Simulation summary

PBEsol+DMFT predicts that Mg₂AuNi (space group P4/mmm) has a coefficient of the T-linear term in the electronic heat capacity of 5.004 mJ/(mol K²).
PBEsol+DMFT predicts that CoNiCd₂ (space group P4/mmm) has a coefficient of the T-linear term in the electronic heat capacity of 11.504 mJ/(mol K²).
PBEsol+DMFT predicts that Ni₅CdAs (space group P4/mmm) has a coefficient of the T-linear term in the electronic heat capacity of 15.071 mJ/(mol K²).
PBEsol+DMFT predicts that MoSn₂S₄Se₂ (space group C2/m) (under biaxial strain of -2% in the (001) plane) has a coefficient of the T-linear term in the electronic heat capacity of 52.848 mJ/(mol K²).
PBEsol+DMFT gives karelianite (V₂O₃) (+2.4% [0001] uniaxial strain, lateral dimensions fixed) a coefficient of the T-linear term in the electronic heat capacity of 82.05 mJ/(mol K²).
PBEsol+DMFT predicts that IrRhCo₈ (space group P2/m) ((1,1) superlattice) has a coefficient of the T-linear term in the electronic heat capacity of 107.3 mJ/(mol K²).
PBEsol+DMFT gives MgLuNi2P2 (space group P-3m1) a coefficient of the T-linear term in the electronic heat capacity of 4.380 mJ/(mol K²).
PBEsol+DMFT gives FeNi₄In₅ (space group P4/mmm) a coefficient of the T-linear term in the electronic heat capacity of 42.94 mJ/(mol K²).
PBEsol+DMFT gives Fe₂AlSi (space group P4/mmm) a coefficient of the T-linear term in the electronic heat capacity of 12.236 mJ/(mol K²).
PBEsol+DMFT predicts that MoNi₄ (space group R-3m) (using the MoPd₄ cell parameters) has a coefficient of the T-linear term in the electronic heat capacity of 76.25 mJ/(mol K²).
PBEsol+DMFT gives BaTiP2 (space group P4/nmm) a coefficient of the T-linear term in the electronic heat capacity of 0.864 mJ/(mol K²).
PBEsol+DMFT gives Ta₃Nb₃Pt₂ (space group R32) a coefficient of the T-linear term in the electronic heat capacity of 26.032 mJ/(mol K²).
PBEsol+DMFT gives MgNiGa₅ (space group P4/mmm) a coefficient of the T-linear term in the electronic heat capacity of 7.399 mJ/(mol K²).
PBEsol+DMFT gives Heusler TiFe₂Sn a coefficient of the T-linear term in the electronic heat capacity of 1.224 mJ/(mol K²).
PBEsol+DMFT predicts that LaMo₂C₂ (space group I4/mmm) has a coefficient of the T-linear term in the electronic heat capacity of 7.675 mJ/(mol K²).
PBEsol+DMFT predicts that WNiP (space group P-62m) has a coefficient of the T-linear term in the electronic heat capacity of 6.498 mJ/(mol K²).
PBEsol+DMFT predicts that Ni₂VP₃ (space group Pmc2₁) has a coefficient of the T-linear term in the electronic heat capacity of 8.328 mJ/(mol K²).
PBEsol+DMFT predicts that Ti₃Cu₄ (space group I4/mmm) has a coefficient of the T-linear term in the electronic heat capacity of 16.135 mJ/(mol K²).
PBEsol+DMFT gives Ni₆ZnIn (space group P-6m2) a coefficient of the T-linear term in the electronic heat capacity of 77.872 mJ/(mol K²).
PBEsol+DMFT gives Pd₂AuCu (space group P4/mmm) a coefficient of the T-linear term in the electronic heat capacity of 4.396 mJ/(mol K²).
PBEsol+DMFT gives Y₄CoAg (space group C2/c) a coefficient of the T-linear term in the electronic heat capacity of 13.086 mJ/(mol K²).
PBEsol+DMFT predicts that VS₂ (space group P-3m1) (using the SeS₂ cell parameters) has a coefficient of the T-linear term in the electronic heat capacity of 44.67 mJ/(mol K²).
PBEsol+DMFT predicts that VFeIrNi (space group Pmmm) (under biaxial strain of -0.5% in the (001) plane) has a coefficient of the T-linear term in the electronic heat capacity of 15.036 mJ/(mol K²).
PBEsol+DMFT predicts that ZrNi2As2 (space group I4/mmm) has a coefficient of the T-linear term in the electronic heat capacity of 6.245 mJ/(mol K²).
PBEsol+DMFT gives MnFe₂Ni (space group I4/mmm) (under biaxial strain of -1% in the (001) plane) a coefficient of the T-linear term in the electronic heat capacity of 56.60 mJ/(mol K²).
PBEsol+DMFT predicts that Co₂Ni₄In₂BC (space group I4/mmm) has a coefficient of the T-linear term in the electronic heat capacity of 44.69 mJ/(mol K²).
PBEsol+DMFT predicts that rutile NbO₂ (using the MoO₂ cell parameters) has a coefficient of the T-linear term in the electronic heat capacity of 10.731 mJ/(mol K²).
PBEsol+DMFT predicts that D019 WCo₃ (space group P6₃/mmc) (under biaxial strain of -2% in the (0001) plane) has a coefficient of the T-linear term in the electronic heat capacity of 18.132 mJ/(mol K²).
PBEsol+DMFT predicts that FeCu₂Ga (space group P4/mmm) (using the FeNi₂Ga cell parameters) has a coefficient of the T-linear term in the electronic heat capacity of 49.36 mJ/(mol K²).
PBEsol+DMFT gives MnP-type MoAs (under biaxial strain of -2% in the (001) plane) a coefficient of the T-linear term in the electronic heat capacity of 2.920 mJ/(mol K²).
PBEsol+DMFT predicts that the Co(0001) surface (space group P6/mmm) (5.6 Å thick film) has a coefficient of the T-linear term in the electronic heat capacity of 30.13 mJ/(mol K²).
PBEsol+DMFT gives ScHf2Fe9 (space group R-3m) (+4.5% biaxial strain in the (0001) plane, other dimensions held) a coefficient of the T-linear term in the electronic heat capacity of 233.8 mJ/(mol K²).